r2SCAN run on Ga7Pt3 [Im-3m] finished: isochoric heat capacity (50 K) = 96 J/(mol K), isochoric heat capacity (100 K) = 182 J/(mol K), isochoric heat capacity (200 K) = 229 J/(mol K), isochoric heat capacity (298 K) = 240 J/(mol K), isochoric heat capacity (600 K) = 247 J/(mol K), isochoric heat capacity (1000 K) = 249 J/(mol K)
r2SCAN run on SrNi4Ge2 [I4/mcm] finished: energy above hull = 67 meV/atom, cohesive energy = 4.35 eV/atom, states at Fermi level = 0.59 per eV per atom, unenhanced Sommerfeld coefficient = 9.66 mJ/(mol K²), density = 7.53 g/cm³
r2SCAN run on MoTiV2 [Fm-3m] finished: lowest optical phonon at the zone centre (negative if imaginary) = 160.2 cm⁻¹, mean linear thermal expansion coefficient at 300 K = 7.989 10⁻⁶/K, mean Grüneisen parameter at 300 K = 1.611, heat capacity at constant pressure at 300 K = 99.12 J/(mol K), entropy at 298.15 K = 127.28 J/(mol K)
r2SCAN run on spinel-type AlFe2O4 finished: energy above hull = 65 meV/atom, cohesive energy = 5.61 eV/atom, states at Fermi level = 0.47 per eV per atom, unenhanced Sommerfeld coefficient = 7.77 mJ/(mol K²), density = 4.77 g/cm³
r²SCAN+rVV10 run on GaPS2Se2 [P1] finished: isochoric heat capacity (50 K) = 41.4 J/(mol K), isochoric heat capacity (100 K) = 79.2 J/(mol K), isochoric heat capacity (200 K) = 117.0 J/(mol K), isochoric heat capacity (298 K) = 132.0 J/(mol K), isochoric heat capacity (600 K) = 144.6 J/(mol K), isochoric heat capacity (1000 K) = 147.6 J/(mol K)
r2SCAN run on GeRu2Ta [I4/mmm] finished: energy above hull = 33 meV/atom, cohesive energy = 6.51 eV/atom, states at Fermi level = 0.34 per eV per atom, unenhanced Sommerfeld coefficient = 3.16 mJ/(mol K²), density = 12.91 g/cm³, formation energy with spin-orbit coupling = -0.401 eV/atom
r2SCAN run on Cu2MgO4 [R3m] finished: isochoric heat capacity (50 K) = 11.2 J/(mol K), isochoric heat capacity (100 K) = 43.4 J/(mol K), isochoric heat capacity (200 K) = 102.9 J/(mol K), isochoric heat capacity (298 K) = 133.7 J/(mol K), isochoric heat capacity (600 K) = 162.4 J/(mol K), isochoric heat capacity (1000 K) = 170.1 J/(mol K)
PBEsol+DMFT run on Zr2VTe6 [C2/m] finished: electronic heat capacity coefficient γ = 68.040 mJ/(mol K²)
r2SCAN run on ScAgGe [P-62m] finished: vibrational entropy (50 K) = 10.2 J/(mol K), vibrational entropy (100 K) = 35.4 J/(mol K), vibrational entropy (200 K) = 76.8 J/(mol K), vibrational entropy (298 K) = 104.4 J/(mol K), vibrational entropy (600 K) = 155.4 J/(mol K), vibrational entropy (1000 K) = 193.2 J/(mol K)
r2SCAN run on MgPd2 [C2/m] finished: energy above hull = 14 meV/atom, cohesive energy = 3.88 eV/atom, states at Fermi level = 0.31 per eV per atom, unenhanced Sommerfeld coefficient = 2.19 mJ/(mol K²), density = 8.54 g/cm³
r2SCAN run on VRhSn [F-43m] finished: lowest optical phonon at the zone centre (negative if imaginary) = 200.0 cm⁻¹, mean linear thermal expansion coefficient at 300 K = 7.138 10⁻⁶/K, mean Grüneisen parameter at 300 K = 1.642, heat capacity at constant pressure at 300 K = 70.44 J/(mol K), entropy at 298.15 K = 93.57 J/(mol K)
r2SCAN run on CaScPt [P4/nmm] finished: energy above hull = 15 meV/atom, cohesive energy = 4.86 eV/atom, states at Fermi level = 1.05 per eV per atom, unenhanced Sommerfeld coefficient = 7.44 mJ/(mol K²), density = 6.30 g/cm³, formation energy with spin-orbit coupling = -0.922 eV/atom
r2SCAN run on Zr4MoPd3 [P4/mmm] finished: energy above hull = 64 meV/atom, cohesive energy = 5.57 eV/atom, states at Fermi level = 0.95 per eV per atom, unenhanced Sommerfeld coefficient = 17.92 mJ/(mol K²), density = 8.72 g/cm³
r2SCAN run on CaMg14Zr [P-6m2] finished: energy above hull = 65 meV/atom, cohesive energy = 1.95 eV/atom, states at Fermi level = 0.53 per eV per atom, unenhanced Sommerfeld coefficient = 20.0 mJ/(mol K²), density = 2.07 g/cm³
r2SCAN run on PS2SeY4 [P2/m] finished: energy above hull = 11 meV/atom, cohesive energy = 5.69 eV/atom, states at Fermi level = 0.36 per eV per atom, unenhanced Sommerfeld coefficient = 6.88 mJ/(mol K²), density = 4.93 g/cm³
r2SCAN run on Ni3Pt13 [Amm2] finished: energy above hull = 23 meV/atom, cohesive energy = 5.54 eV/atom, states at Fermi level = 1.11 per eV per atom, unenhanced Sommerfeld coefficient = 41.8 mJ/(mol K²), density = 19.24 g/cm³, formation energy with spin-orbit coupling = -0.048 eV/atom
r2SCAN run on Ce2N4NpZr [P2/m] finished: energy above hull = 5 meV/atom, cohesive energy = 6.39 eV/atom, states at Fermi level = 0.72 per eV per atom, unenhanced Sommerfeld coefficient = 13.60 mJ/(mol K²), density = 9.39 g/cm³, formation energy with spin-orbit coupling = -1.751 eV/atom
r²SCAN+rVV10 run on a-Sn–Ge–Sb–Se (5 at.% Sn, 22 at.% Ge, 14 at.% Sb and 59 at.% Se) (remark: a learned potential made the glass) finished: vibrational entropy at 300 K = 5.09 k_B per atom, zero-point energy = 25.0 meV/atom
r2SCAN run on Ca4SbPO [I4mm] finished: isochoric heat capacity (50 K) = 44.1 J/(mol K), isochoric heat capacity (100 K) = 100.1 J/(mol K), isochoric heat capacity (200 K) = 144.9 J/(mol K), isochoric heat capacity (298 K) = 159.6 J/(mol K), isochoric heat capacity (600 K) = 170.8 J/(mol K), isochoric heat capacity (1000 K) = 172.9 J/(mol K)
PBEsol+DMFT run on NbSe2Te2Ti [P3m1] finished: electronic heat capacity coefficient γ = 11.556 mJ/(mol K²)
r2SCAN run on Ba2PdAu [Fm-3m] finished: energy above hull = 40 meV/atom, cohesive energy = 3.55 eV/atom, states at Fermi level = 0.48 per eV per atom, unenhanced Sommerfeld coefficient = 4.56 mJ/(mol K²), density = 7.93 g/cm³, formation energy with spin-orbit coupling = -0.640 eV/atom
r²SCAN, quasi-harmonic to first order, at constant pressure, with the electrons' part, if any run on CrNiSb2 [P-3m1] finished: heat capacity at constant pressure at 300 K by r2SCAN = 98.4 J/(mol K)
r2SCAN run on Ni2Zr [Cmcm] finished: energy above hull = 17 meV/atom, cohesive energy = 5.43 eV/atom, states at Fermi level = 0.77 per eV per atom, unenhanced Sommerfeld coefficient = 5.46 mJ/(mol K²), density = 8.16 g/cm³
r²SCAN, harmonic, at constant volume run on BaH4Zn [Pnma] finished: harmonic heat capacity at 298 K by r2SCAN = 81.6 J/(mol K)
r²SCAN+rVV10 run on AgSe5 [Cc] finished: energy above hull = 138 meV/atom, cohesive energy = 2.69 eV/atom, states at Fermi level = 0.37 per eV per atom, unenhanced Sommerfeld coefficient = 5.28 mJ/(mol K²), density = 5.01 g/cm³
PBEsol+DMFT run on NNb [P-62m] finished: electronic heat capacity coefficient γ = 0.540 mJ/(mol K²) [measured: NNb (phase not stated): Sommerfeld coefficient 2.6 mJ/(mol K²) (low-temperature specific heat)]
PBEsol+DMFT run on NbZn2 [P6/mmm] finished: electronic heat capacity coefficient γ = 2.754 mJ/(mol K²)
r2SCAN run on GaGeSc2 [P2_1/m] finished: energy above hull = 3 meV/atom, cohesive energy = 4.52 eV/atom, states at Fermi level = 0.62 per eV per atom, unenhanced Sommerfeld coefficient = 5.88 mJ/(mol K²), density = 4.96 g/cm³
PBEsol run on AsBePSn [I2_12_12_1] finished: lowest optical phonon at the zone centre (negative if imaginary) = 84.84 cm⁻¹, mean linear thermal expansion coefficient at 300 K = 4.886 10⁻⁶/K, mean Grüneisen parameter at 300 K = 0.629, heat capacity at constant pressure at 300 K = 84.60 J/(mol K), entropy at 298.15 K = 105.52 J/(mol K)
PBEsol+DMFT run on Ni2PtRh [P4mm] finished: electronic heat capacity coefficient γ = 32.444 mJ/(mol K²)
r2SCAN run on Au2La3Si4 [C2/m] finished: energy above hull = 1 meV/atom, cohesive energy = 5.06 eV/atom, states at Fermi level = 0.48 per eV per atom, unenhanced Sommerfeld coefficient = 10.17 mJ/(mol K²), density = 7.45 g/cm³, formation energy with spin-orbit coupling = -0.938 eV/atom
r²SCAN+rVV10 run on Cs3LaS6Y2 [C2/m] finished: vibrational entropy (50 K) = 66 J/(mol K), vibrational entropy (100 K) = 172 J/(mol K), vibrational entropy (200 K) = 335 J/(mol K), vibrational entropy (298 K) = 445 J/(mol K), vibrational entropy (600 K) = 648 J/(mol K), vibrational entropy (1000 K) = 800 J/(mol K)